First-principles data

Crystal  Space group  Theory  Wavenumber of the lowest-lying optical phonon at the Brillouin zone centre (negative if imaginary) [1/cm]
Y2Ni2Cu  Immm  PBEsol  113.0